DFT results

r2SCAN meta-GGA predicts that a (100)-oriented surface of LaNiPdP₂ (P4/nmm) (without spin polarization) has a surface formation energy of 1.15 J/m2.

r2SCAN meta-GGA predicts that a (100)-oriented surface of Cd₂Si(P₂O₇)₂ (C2/c) (terminated by Cd over O) has a surface formation energy of 0.74 J/m2.

PBEsol+SOC gives the (010) surface of UAg2Tl2Se4 (C2/m) (6.3 Å film) a surface formation energy of 0.53 J/m2.

r2SCAN+rVV10 predicts that the (100) surface of Mg3CdS4 (P-4m2) has a surface formation energy of 0.73 J/m2.

PBEsol+D3(BJ) gives a (112̄0)-oriented surface of Mg₄SeTe₃ (R3m) (t_film = 8.9 Å) (remark: doubtful: it includes the strain energy of another functional's geometry) a surface formation energy of 0.58 J/m2.

DFT-LDA gives a (100)-oriented surface of YAgSi (Pnma) (t_film = 14.1 Å) (remark: doubtful: it includes the strain energy of another functional's geometry) a surface formation energy of 1.64 J/m2.

r2SCAN meta-GGA predicts that a (103)-oriented surface of ScPd₂Si₂ (I4/mmm) has a surface formation energy of 1.35 J/m2.

r2SCAN meta-GGA gives a (100)-oriented surface of EuPt₄In (F4̄3m) (terminated by a half-occupied layer of Eu over 2 Pt) a surface formation energy of 1.33 J/m2.

r2SCAN meta-GGA gives a (100)-oriented surface of Tl₂Ti₂O₇ (Fd3̄m) (remark: perhaps lowered by a distortion) a surface formation energy of 0.81 J/m2.

HSE06 hybrid DFT predicts that a (100)-oriented surface of SrIn₅ (Cmmm) (t_film = 9.4 Å) (remark: doubtful: it includes the strain energy of another functional's geometry) has a surface formation energy of 0.50 J/m2.

r2SCAN meta-GGA predicts that a (100)-oriented surface of ScAuSi (F4̄3m) (remark: may be polar) has a surface formation energy of 1.75 J/m2.

r2SCAN+rVV10 gives a (331̄)-oriented surface of Mg₂HgSe₃ (Cc) a surface formation energy of 0.51 J/m2.

r2SCAN+SOC predicts that a (101̄0)-oriented surface of Cs₃ClBr₂ (P3̄m1) (t_film = 4.3 Å) (remark: doubtful: it includes the strain energy of another functional's geometry) has a surface formation energy of 0.21 J/m2.

r2SCAN+D4 predicts that the (103) surface of Ag2HgGeTe4 (I-42m) has a surface formation energy of 0.38 J/m2.

r2SCAN meta-GGA gives a (010)-oriented surface of Mg₃CdO₄ (Pmn2₁) (terminated by MgCdO over O) a surface formation energy of 1.23 J/m2.

r2SCAN+rVV10 gives the (001) surface of La2MnN3 (Immm) a surface formation energy of 1.24 J/m2.

r2SCAN meta-GGA gives a (210)-oriented surface of NbFeGe (Pnma) a surface formation energy of 1.78 J/m2.

r2SCAN meta-GGA gives a (001)-oriented surface of KOH (caustic potash) (P2₁/c) a surface formation energy of 0.13 J/m2.

r2SCAN+rVV10 predicts that the (010) surface of Nb2PS10 (P21212) (ending in S over 4 S) has a surface formation energy of 0.18 J/m2.

r2SCAN+rVV10 predicts that a (102)-oriented surface of C₆Cl₆ (perchlorobenzene) (P2₁/c) has a surface formation energy of 0.13 J/m2.

r2SCAN meta-GGA predicts that a (100)-oriented surface of MgCu₃ (Pm3̄m) has a surface formation energy of 1.33 J/m2.

r2SCAN meta-GGA gives a (321)-oriented surface of Sc₃MgRh₄ (Im3̄m) a surface formation energy of 1.99 J/m2.

r2SCAN meta-GGA gives a (101̄0)-oriented surface of Y₂Pt₄InGa (P3̄m1) (t_film = 3.8 Å) a surface formation energy of 1.81 J/m2.

r2SCAN meta-GGA gives a (110)-oriented surface of L12 Ni₃Cu a surface formation energy of 2.33 J/m2.

r2SCAN meta-GGA predicts that a (311)-oriented surface of Ca₁₂Be₁₇O₂₉ (F4̄3m) (remark: may be polar) has a surface formation energy of 1.58 J/m2.

r2SCAN+rVV10 predicts that a (111)-oriented surface of Y₃RhC₄ (C2/m) has a surface formation energy of 1.12 J/m2.

r2SCAN meta-GGA predicts that a (211)-oriented surface of Sc₄Ni₃Ga (Im3̄m) (without spin polarization) (remark: perhaps lowered by a distortion) has a surface formation energy of 1.46 J/m2.

r2SCAN+rVV10 gives the (22-1) surface of Rb2TeSe4 (C2/m) a surface formation energy of 0.32 J/m2.

r2SCAN+D3(BJ) predicts that a (110)-oriented surface of rock-salt scandium monoselenide (t_film = 21.0 Å) has a surface formation energy of 1.13 J/m2.

r2SCAN meta-GGA gives the (12-30) surface of MoO3 (P63/m) a surface formation energy of 0.28 J/m2.

r2SCAN meta-GGA predicts that the (210) surface of CsSrF3 (Pm-3m) (ending in half a plane of CsF over SrF2) has a surface formation energy of 0.51 J/m2.

r2SCAN meta-GGA gives a (112)-oriented surface of PrIrIn₅ (P4/mmm) (terminated by 2 In over PrIrIn) a surface formation energy of 0.93 J/m2.